First-principles data

crystal; functional; unit cell volume (Z = 4) [Å³]
mohite (dicopper tin trisulfide); revPBE+D3; 481.7